First-principles data

| formula | space group | system | functional | vacuum work function [eV] |
|---|---|---|---|---|
| Zr5Sb3P | No. 193 | (0001) surface plane, top layer Zr (out of Zr2P), then Zr3Sb3 | r²SCAN | 3.15 |
| WPd2Ag | No. 123 | (1 1 0) surface plane, 5.9 Å film | HSE12s | 4.46 |
| Mg2V4O9 | No. 15 | (0 0 1) surface plane, top layer V, then 3 O and V | r²SCAN | 3.70 |
| Ti2Ru3As2 | No. 160 | (01-12) surface plane, top layer a half layer of Ru, then 2 Ti | r²SCAN | 3.84 |
| Pd4Cu | No. 139 | (0 0 1) surface plane | r²SCAN | 5.11 |
| Ti12Pt2Au4C9 | No. 12 | (0 0 1) surface plane | r²SCAN | 4.01 |
| Ca2Pd3Ge | R-3m | (10-11) surface, ending in Pd over Ca | r²SCAN | 3.19 |
| NiAsSe | No. 198 | (1 0 0) surface plane, top layer AsSe, then 2 Ni | r²SCAN | 4.98 |
| Th7Ir3 | No. 186 | (10-11) surface plane, top layer Th, then Th4Ir2 | r²SCAN | 3.12 |
| LaAg2Zn2 | No. 139 | (1 0 0) surface plane, 8.5 Å film | GGA-PBEsol | 3.64 |
| Zr2Se | No. 58 | (1 1 0) surface plane, top layer Zr2Se, then Zr | r²SCAN | 3.75 |
| Mn2Au5 | No. 12 | (0 0 1) surface plane, top layer Au, then Au, Mn, Au, Au and Mn | r²SCAN | 4.91 |